Computed values

HSEsol gives zinc-blende ZnS a total magnetic moment of 0.00 μB per formula unit.